[DFT (r2SCAN)] rock-salt YP (Fm-3m): phonon-limited resistivity at 300 K = 38.0 μΩ cm
[r2SCAN+rVV10] monoclinic LuInBr6 (#5): quadrupole coupling size (In) = 8.19 MHz, highest NQR line (In) = 1.35 MHz
[r2SCAN with HSE06 band edges] SrTiO3 (Imma), Cl on O's site, site 8g at 0.25 0.51 0.25 (remark: further charges may be stable; By its imaginary polar vibration the perfect crystal would distort at 0 K, and these numbers are for the undistorted form): transition level above valence band (+1/0) = 3.38 eV, transition level below conduction band (+1/0) = 0.00 eV
[DFT (r2SCAN)] Zn4SeS3 (R3m), (10-116) surface, ending in Zn4SeS3 over Zn4SeS3, from the bulk band edges: surface ionization energy = 5.93 eV
[DFT (r2SCAN)] AuCu3-type LaTl3: electrons per atom (filled shells, Tl 6p) = 1.7, band centre from the Fermi level (filled shells, Tl 6p) = -2.27 eV
[DFT (r2SCAN)] trigonal RbPaV2O8 (#164): electrons per atom (filled shells, Rb 4p) = 6.0, band centre from the valence band top (filled shells, Rb 4p) = -8.08 eV, electrons per atom (filled shells, Pa 6d) = 1.5, band centre from the valence band top (filled shells, Pa 6d) = -2.85 eV, electrons per atom (filled shells, Pa 5f) = 1.5, band centre from the valence band top (filled shells, Pa 5f) = -1.84 eV
[r2SCAN shifted to the HSE06 gap + SOC] monoclinic BaBiMgF7 (#14): refractive index at long wavelengths = 1.63, electronic permittivity = 2.65, refractive index at 589 nm = 1.65, birefringence at long wavelengths = 0.024, birefringence at 589 nm = 0.025, Abbe number = 45
[r2SCAN+U] tetragonal Mg30FeNbO32 (#123): site moments (Fe) = 3.45 μB, site moments (Nb) = -1.43 μB
[DFT (r2SCAN)] orthorhombic Ag3ZnGa2 (#59): permittivity at 633 nm (ε1) = -27, permittivity at 633 nm (ε2) = 24
[DFT (r2SCAN)] triclinic Rb2U3O8(TeO3)2 (#2): formation energy = -2.56 eV per atom
[DFT (r2SCAN)] V2Ga5 (P4/mbm), (001) surface: surface energy = 1.60 J/m²
[r2SCAN+rVV10] monoclinic TeSe2 (#4): rms displacement along one axis at 0 K (Te) = 0.045 Å, rms displacement along one axis at 0 K (Se) = 0.051 Å